Computed values

- MgSeO4 in Cmcm, conduction electrons: r2SCAN with spin–orbit coupling Seebeck coefficient α for a doping density of 1e+18/cm³ at 900 K -556 μV/K, Seebeck coefficient α for a doping density of 1e+19/cm³ at 900 K -360 μV/K, Seebeck coefficient α for a doping density of 1e+20/cm³ at 900 K -175 μV/K
- K2PtI6O18 in R-3, conduction electrons: HSE06 with spin–orbit coupling (remark: The electrons are so heavy that they may hop rather than move in bands, which the calculation assumes) Seebeck coefficient α for a doping density of 1e+18/cm³ at 900 K -841 μV/K, Seebeck coefficient α for a doping density of 1e+19/cm³ at 900 K -642 μV/K, Seebeck coefficient α for a doping density of 1e+20/cm³ at 900 K -444 μV/K, Seebeck coefficient α for a doping density of 1e+21/cm³ at 900 K -247 μV/K
- Ag2SeO3 in P2_1/c, conduction electrons: r2SCAN with spin–orbit coupling Seebeck coefficient α for a doping density of 1e+18/cm³ at 900 K -630 μV/K, Seebeck coefficient α for a doping density of 1e+19/cm³ at 900 K -432 μV/K, Seebeck coefficient α for a doping density of 1e+20/cm³ at 900 K -240 μV/K, Seebeck coefficient α for a doping density of 1e+21/cm³ at 900 K -76 μV/K
- Ca7H12Cl2 in P-6, holes in the valence band: HSE06 with spin–orbit coupling Seebeck coefficient α for a doping density of 1e+18/cm³ at 900 K 826 μV/K, Seebeck coefficient α for a doping density of 1e+19/cm³ at 900 K 628 μV/K, Seebeck coefficient α for a doping density of 1e+20/cm³ at 900 K 429 μV/K, Seebeck coefficient α for a doping density of 1e+21/cm³ at 900 K 229 μV/K
- BiCa2Ba2SbS in I4mm, holes in the valence band: r2SCAN with spin–orbit coupling (remark: The undoped crystal's own electrons and holes change the coefficient by 10 μV/K or more up to 10¹⁸ per cm³ at 600 K and up to 10¹⁹ at 900 K, and the second set's often at heavier doping and lower temperature too. Those values hang on the gap, and on giving electrons and holes the same relaxation time. r2SCAN usually makes a gap too narrow. HSE06 gives these bands a gap of 0.56 eV) Seebeck coefficient α for a doping density of 1e+18/cm³ at 900 K 23 μV/K, Seebeck coefficient α for a doping density of 1e+19/cm³ at 900 K 275 μV/K, Seebeck coefficient α for a doping density of 1e+20/cm³ at 900 K 183 μV/K, Seebeck coefficient α for a doping density of 1e+21/cm³ at 900 K 57 μV/K
- SrTeO4 in Pbcn, holes in the valence band: r2SCAN with spin–orbit coupling Seebeck coefficient α for a doping density of 1e+18/cm³ at 900 K 841 μV/K, Seebeck coefficient α for a doping density of 1e+19/cm³ at 900 K 643 μV/K, Seebeck coefficient α for a doping density of 1e+20/cm³ at 900 K 444 μV/K, Seebeck coefficient α for a doping density of 1e+21/cm³ at 900 K 246 μV/K
- SrB2S4 in P2_1/c, holes in the valence band: r2SCAN with spin–orbit coupling Seebeck coefficient α for a doping density of 1e+18/cm³ at 900 K 736 μV/K, Seebeck coefficient α for a doping density of 1e+19/cm³ at 900 K 538 μV/K, Seebeck coefficient α for a doping density of 1e+20/cm³ at 900 K 339 μV/K, Seebeck coefficient α for a doping density of 1e+21/cm³ at 900 K 139 μV/K
- LuCuS2 (lutetium copper sulfide) in P3m1, conduction electrons: HSE06 with spin–orbit coupling Seebeck coefficient α for a doping density of 1e+18/cm³ at 900 K -764 μV/K, Seebeck coefficient α for a doping density of 1e+19/cm³ at 900 K -566 μV/K, Seebeck coefficient α for a doping density of 1e+20/cm³ at 900 K -369 μV/K, Seebeck coefficient α for a doping density of 1e+21/cm³ at 900 K -178 μV/K
- CsCu2Br3 in Cmcm, electrons: r2SCAN with spin–orbit coupling Seebeck coefficient α for a doping density of 1e+18/cm³ at 900 K -505 μV/K, Seebeck coefficient α for a doping density of 1e+19/cm³ at 900 K -309 μV/K, Seebeck coefficient α for a doping density of 1e+20/cm³ at 900 K -134 μV/K
- RbLiCrO4 (rubidium lithium chromium oxide) in P31c, holes in the valence band: r2SCAN with spin–orbit coupling Seebeck coefficient α for a doping density of 1e+18/cm³ at 900 K 852 μV/K, Seebeck coefficient α for a doping density of 1e+19/cm³ at 900 K 654 μV/K, Seebeck coefficient α for a doping density of 1e+20/cm³ at 900 K 455 μV/K, Seebeck coefficient α for a doping density of 1e+21/cm³ at 900 K 256 μV/K
- HfRuIrAl intermetallic in F-43m, conduction electrons: r2SCAN with spin–orbit coupling (remark: The undoped crystal's own electrons and holes change the coefficient by 10 μV/K or more up to 10¹⁹ per cm³ at 300 K, up to 10²⁰ at 600 K and up to 10²⁰ at 900 K, and the second set's often at heavier doping and lower temperature too. Those values hang on the gap, and on giving electrons and holes the same relaxation time. HSE06 gives these bands a gap of 0.49 eV) Seebeck coefficient α for a doping density of 1e+18/cm³ at 900 K -21 μV/K, Seebeck coefficient α for a doping density of 1e+19/cm³ at 900 K -36 μV/K, Seebeck coefficient α for a doping density of 1e+20/cm³ at 900 K -149 μV/K, Seebeck coefficient α for a doping density of 1e+21/cm³ at 900 K -142 μV/K
- Ca2HfSnO6 in P21/c, electrons: HSE06 with spin–orbit coupling Seebeck coefficient α for a doping density of 1e+18/cm³ at 900 K -655 μV/K, Seebeck coefficient α for a doping density of 1e+19/cm³ at 900 K -458 μV/K, Seebeck coefficient α for a doping density of 1e+20/cm³ at 900 K -271 μV/K, Seebeck coefficient α for a doping density of 1e+21/cm³ at 900 K -120 μV/K
- Ba2PrSbO6 in Fm-3m, holes: hybrid DFT (HSE06) Seebeck coefficient α for a doping density of 1e+18/cm³ at 900 K 863 μV/K, Seebeck coefficient α for a doping density of 1e+19/cm³ at 900 K 665 μV/K, Seebeck coefficient α for a doping density of 1e+20/cm³ at 900 K 467 μV/K, Seebeck coefficient α for a doping density of 1e+21/cm³ at 900 K 269 μV/K
- Cd4OS3 in Pmn2_1, conduction electrons: r2SCAN with spin–orbit coupling Seebeck coefficient α for a doping density of 1e+18/cm³ at 900 K -397 μV/K, Seebeck coefficient α for a doping density of 1e+19/cm³ at 900 K -209 μV/K, Seebeck coefficient α for a doping density of 1e+20/cm³ at 900 K -76 μV/K
- Bi4GeTe7 in P-3m1, holes in the valence band: HSE06 with spin–orbit coupling Seebeck coefficient α for a doping density of 1e+20/cm³ at 900 K 160 μV/K
- ordered Ga0.5Al0.5N in Pmc2_1, conduction electrons: r2SCAN with spin–orbit coupling Seebeck coefficient α for a doping density of 1e+18/cm³ at 900 K -464 μV/K, Seebeck coefficient α for a doping density of 1e+19/cm³ at 900 K -270 μV/K, Seebeck coefficient α for a doping density of 1e+20/cm³ at 900 K -106 μV/K